[r2SCAN+U] CrNpO4(OH)2 (space group P-1): μ_0M_s = 0.33 T
[DFT-r2SCAN] rhombohedral BaAgBe2Cl8 (space group R-3): μ_0M_s = 0.043 T, spin polarization P at the Fermi energy = -100 %
[r2SCAN+rVV10] monoclinic RbPuGeS3 (space group P21/m): μ_0M_s = 0.34 T
[DFT-r2SCAN] tetragonal TiMnNi2Ir2Al2 (space group P-4m2): μ_0M_s = 0.53 T, spin polarization P at the Fermi energy = 12 %
[DFT-r2SCAN] tetragonal BaCaMg (space group I4mm): μ_0M_s = 0.011 T, spin polarization P at the Fermi energy = -21 %
[DFT-r2SCAN] hexagonal Sc6PdGe2 (space group P-62m): μ_0M_s = 0.19 T, spin polarization P at the Fermi energy = 78 %
[DFT-r2SCAN] tetragonal NaCu2AmF8 (space group I422): μ_0M_s = 0.30 T
[r2SCAN+U] rhombohedral Cs2Co3FeF12 (space group R-3m): μ_0M_s = 0.21 T, spin polarization P at the Fermi energy = -100 %
[r2SCAN+U] tetragonal Ba2FeO4 (space group I4/mmm): μ_0M_s = 0.44 T, spin polarization P at the Fermi energy = 100 %
[r2SCAN+U] tetragonal Ba2CaCu2MoO8 (space group P4/mmm): μ_0M_s = 0.002 T, spin polarization P at the Fermi energy = 1 %
[DFT-r2SCAN] Y3Ni8Sn (space group R3m): μ_0M_s = 0.023 T, spin polarization P at the Fermi energy = -6 %
[r2SCAN+U] monoclinic Cs2Zn3PuF12 (space group C2/m): μ_0M_s = 0.15 T
[DFT-r2SCAN] hexagonal Y2Fe17: μ_0M_s = 1.91 T, spin polarization P at the Fermi energy = -50 % [experiment: saturation magnetisation 0.603 T (Th2Ni17 type)]
[r2SCAN+U] triclinic CsBe2TiF8 (space group P-1): μ_0M_s = 0.064 T
[DFT-r2SCAN] monoclinic Cr3CoP4 (space group Pm): μ_0M_s = 0.34 T, spin polarization P at the Fermi energy = 76 %
[r2SCAN+rVV10] Y6CuTe2 (space group P-62m): μ_0M_s = 0.042 T, spin polarization P at the Fermi energy = 4 %
[r2SCAN+U] rhombohedral Rb2CaV3F12 (space group R-3m): μ_0M_s = 0.28 T, spin polarization P at the Fermi energy = 100 %
[r2SCAN+U] orthorhombic rubidium manganate (Rb2MnO4) (space group Pnma): μ_0M_s = 0.091 T
[r2SCAN+rVV10] CrNbSe5 (space group P21/m): μ_0M_s = 0.22 T, spin polarization P at the Fermi energy = 25 %
[r2SCAN+rVV10] tetragonal La4SiBi2 (space group I-42d): μ_0M_s = 0.082 T, spin polarization P at the Fermi energy = 3 %
[DFT-r2SCAN] trigonal ScTa2O6 (space group P321): μ_0M_s = 0.11 T, spin polarization P at the Fermi energy = 62 %
[r2SCAN+rVV10] orthorhombic Sr2MnNpSe5 (space group Cmc21): μ_0M_s = 0.38 T
[DFT-r2SCAN] Pd14CuBi (space group Amm2): μ_0M_s = 0.12 T, spin polarization P at the Fermi energy = -49 %
[r2SCAN+U+rVV10] trigonal Tl3Cu2PdBr8 (space group P-3m1): μ_0M_s = 0.018 T, spin polarization P at the Fermi energy = -20 %
[DFT-r2SCAN] tetragonal UCuAsN (space group P4/nmm): μ_0M_s = 0.21 T, spin polarization P at the Fermi energy = 72 %
[DFT-r2SCAN] rhombohedral Mn3Ti3S8 (space group R-3m): μ_0M_s = 0.13 T, spin polarization P at the Fermi energy = -99 %
[r2SCAN+U] monoclinic NaPb2NpBr8 (space group P2/m): μ_0M_s = 0.11 T
[DFT-r2SCAN] monoclinic U2W3Si4 (space group P21/c): μ_0M_s = 0.34 T, spin polarization P at the Fermi energy = 28 %
[r2SCAN+U] triclinic Na4Al3Cr(P2O7)4 (space group P1): μ_0M_s = 0.072 T
[DFT-r2SCAN] Co2Ni5 (space group C2/c): μ_0M_s = 1.17 T, spin polarization P at the Fermi energy = -74 %
[r2SCAN+rVV10] tetragonal Cs2AmCl6 (space group I4/mmm): μ_0M_s = 0.20 T
[DFT-r2SCAN] tetragonal Pd9Pt2Bi (space group P4/mmm): μ_0M_s = 0.15 T, spin polarization P at the Fermi energy = -36 %